{"compound": "ZrScP2", "space_group": "R-3m, no. 166", "method": "DFT-PBEsol", "density of states within about 0.4 eV of the Fermi level [states/eV per atom]": 0.358}
{"compound": "Zn2Ba6N", "space_group": "P2_1/c, no. 14", "method": "DFT (r2SCAN)", "electrons per atom (filled shells, Ba 5p)": 6.0, "band centre from the Fermi level (filled shells, Ba 5p) [eV]": -14.33, "electrons per atom (filled shells, Zn 3d)": 10, "band centre from the Fermi level (filled shells, Zn 3d) [eV]": -7.19, "electrons per atom (filled shells, N 2p)": 4.8, "band centre from the Fermi level (filled shells, N 2p) [eV]": -2.18}
{"compound": "Ge4Se9", "space_group": "Pca2_1, no. 29", "method": "r²SCAN+rVV10 and r²SCAN", "elastic constant (C44) [GPa]": 5.3, "elastic constant (C55) [GPa]": 5.1, "elastic constant (C66) [GPa]": 15.3}
{"compound": "In2Ni2Sc", "space_group": "P-3m1, no. 164", "method": "DFT (r2SCAN)", "mean interband ε2 from 800 to 2500 nm": 16}
{"compound": "LiZnPO4", "space_group": "I-4", "system": "As substituting for P, 1 in 5", "method": "hybrid DFT (HSE06)", "calculated widest gap near the Fermi level [eV]": 5.876, "calculated gap between filled and empty levels [eV]": 5.876}
{"compound": "AgAsO2", "space_group": "C2, no. 5", "method": "DFT (r2SCAN)", "shear modulus [GPa]": 16.9, "Young's modulus [GPa]": 45.5, "Poisson ratio": 0.34, "density [g/cm³]": 5.35, "hydrostatic bulk modulus [GPa]": 47.2, "universal anisotropy index": 1.3}
{"compound": "PtPdCo", "space_group": "Cmcm, no. 63", "method": "DFT (r2SCAN)", "formation energy [eV per atom]": -0.11}
{"compound": "Al3PAsSb", "space_group": "C222_1, no. 20", "method": "DFT (r2SCAN)", "lowest optical phonon at the zone centre (negative if imaginary) [cm⁻¹]": 82.20, "mean lattice thermal conductivity at 300 K [W/(m K)]": 33.01, "mean lattice thermal conductivity at 300 K with a single isotope of each element [W/(m K)]": 33.43}
{"compound": "WCuO4", "space_group": "P-1, no. 2", "method": "DFT (r2SCAN)", "calculated least direct gap [eV]": 1.58, "calculated band gap with spin-orbit coupling [eV]": 1.47, "observed": "band gap 2.3 eV"}
{"compound": "Ga5AgSe4S4", "space_group": "P-42m, no. 111", "method": "DFT (r2SCAN)", "bulk over shear modulus": 2.04, "longitudinal sound speed [km/s]": 3.89, "transverse sound speed [km/s]": 2.12, "mean sound speed [km/s]": 2.36, "Debye temperature [K]": 245, "minimum lattice thermal conductivity [W/(m K)]": 0.55}
{"compound": "Rb2AgZnF6", "space_group": "I4/mmm", "method": "DFT (r2SCAN)", "electron effective mass [electron masses]": 3.70}
{"compound": "AlNiRuMo", "space_group": "F-43m, no. 216", "method": "RPA@PBEsol", "remark": "doubtful: it includes the strain energy of another functional's geometry", "formation energy [eV per atom]": -0.19}